Calculated properties

Tl2Hf5Se8Br6 (space group P-3) by r²SCAN+rVV10 => volume of the conventional unit cell (Z = 1) 593.5 Å³
FeNiPt2 (space group P-1) by HSE06 => volume of the conventional unit cell (Z = 2) 111.6 Å³
pyrite-type ruthenium disulphide by r²SCAN => volume of the conventional unit cell (12 atoms) 178.7 Å³
CsAgS (space group P63/mmc) by PBEsol+D3(BJ) => volume of the conventional unit cell 162.5 Å³, number of formula units Z 2
Ti2Cd (space group C2/m) by PET-MAD-S 1.6 (machine-learned potential) => volume of the conventional unit cell 109.0 Å³, number of formula units Z 2
Cs2PdAgF6 (space group Fm-3m) by PET-MAD-S 1.6 (machine-learned potential) => volume of the conventional unit cell 686.7 Å³, number of formula units Z 4, volume per atom 17.17 Å³
HfNb7N8 (space group Cmmm) by PBEsol => volume of the conventional unit cell (32 atoms) 339.3 Å³, volume per atom 10.60 Å³
ScHfFeGe2 (space group C2/m) by r²SCAN+rVV10 => volume of the conventional unit cell (20 atoms) 327.5 Å³, volume per atom 16.37 Å³